First-principles data

PtBaSi$_{3}$ (I4mm, tetragonal); DFT-r2SCAN; Tc with μ* = 0.10: 3.3 K; Tc with μ* = 0.16: 1.1 K
SiP (R3m, rhombohedral), ultrathin sheet, N = 4 layers; r²SCAN+D3(BJ); energy of cleavage: 0.33 J m-2
RhNiRbCl$_{6}$ (P312, trigonal); r²SCAN+U+rVV10; fully spin-polarised energy range at the top of the valence band: 0.00 eV; opposite-spin CBM relative to the overall CBM: 0.02 eV
TiMn$_{4}$S$_{8}$ (R-3m, rhombohedral); r²SCAN with spin–orbit coupling; magnetocrystalline anisotropy constant: 0.13 MJ/m³; anisotropy energy E$_{ani}$: 0.039 meV per magnetic atom; anisotropy field: 1.1 T; magnetic hardness parameter κ: 1.39; theoretical (BH)_max: 17 kJ/m³; magnetization due to electron spin: 0.29 T
AlTlSe$_{2}$ (I4/mcm, tetragonal); r²SCAN+rVV10 shifted to the HSE06 gap; ordinary-ray index of refraction at a wavelength of 589 nm: 3.10; n$_{c}$(589 nm): 3.18
PdCu5AlAs2 (R3m); DFT-r2SCAN; formation energy per atom: -0.12 eV/atom
amorphous Al$_{0.5}$Si$_{0.5}$O$_{x}$N$_{y}$ (N/(N+O) = 0.38); r²SCAN+rVV10 (remark: a learned potential made the glass); harmonic specific heat at 500 K: 0.985 J/(g K); harmonic specific heat at 600 K: 1.05 J/(g K)
Ba2BiNbO6 (R-3); DFT-r2SCAN; Ba 5p electron count per atom (filled states): 5.9; centre of gravity of the occupied Ba 5p states with respect to the top of the valence band: -11.98 eV; Bi 6s electron count per atom (filled states): 1.7; centre of gravity of the occupied Bi 6s states with respect to the top of the valence band: -8.50 eV; Bi 6p electron count per atom (filled states): 1.3; centre of gravity of the occupied Bi 6p states with respect to the top of the valence band: -4.76 eV
TaZr$_{3}$Sc$_{3}$N$_{8}$ (C2/m, monoclinic); DFT-r2SCAN; transparency bandwidth above the lowest plasmon energy: 1.02 eV; width of the hyperbolic energy window: 0.15 eV; chroma C*: 23; color coordinate L*: 45; a* (CIE 1976 L*a*b*): -1; CIE b*: -23
LaNi2O4 (C2/c); r²SCAN+U; bulk modulus B$_{0}$: 151 GPa
Ca5Si2N6 (C2/c), holes; HSE06 with spin–orbit coupling; (PF/τ)_max (300 K): 7.1 ×10¹⁰ W/(m K² s); (PF/τ)_max (600 K): 16 ×10¹⁰ W/(m K² s); (PF/τ)_max (900 K): 21 ×10¹⁰ W/(m K² s)
ZrS$_{3}$ (Cmcm, orthorhombic), uniaxially strained by +1% along [001]; r²SCAN+D3(BJ); effective mass of electrons: 0.81 m₀